Formula  Symmetry  Theory  Remark  Formation energy [eV per atom]
GaGe2MgY  P3m1  r²SCAN  -  -0.55
MgIBr  C2/m  r2SCAN+rVV10  -  -1.46
Co3Li5O8  P1  r2SCAN+U  -  -1.68
Mg2CdI6  C2/m  PBEsol+D3(BJ)  doubtful: it includes the strain energy of another functional's geometry  -1.28
AuIn3Sr4  Pmm2  vdW-DF2  -  -0.59
BaCuSn  P-6m2  HSE06  doubtful: it includes the strain energy of another functional's geometry  -0.43
Mg2ScSi2  P4/mbm  r²SCAN  -  -0.21
H6IN2Rb  C2/c  r2SCAN+rVV10  -  -0.62
CuPd4Y5  P4/mmm  r²SCAN  -  -0.75
Al2CS  I-42d  r²SCAN  -  -0.72
Fe2Pt5Zn  I4/mmm  r²SCAN  -  -0.37
AsCaFeO5  C2/c  r2SCAN+U  -  -2.15